r2SCAN+rVV10 gives C8H6N2S6 [P2_1/c, #14] a mean Bader basin volume (C) of 9.2 Å³, a mean Bader basin volume (H) of 6.2 Å³, a mean Bader basin volume (N) of 10.4 Å³ and a mean Bader basin volume (S) of 26.6 Å³.
HSE06 gives KBaAu3H6 [R3, #146] a calculated band gap of 3.18 eV.
PBEsol predicts that BaSr3Cd2Sb4 [Cm] has an energy of formation of -0.85 eV/atom.
r2SCAN gives 312 MAX phase Ti3GeC2 an energy of formation of -0.95 eV/atom.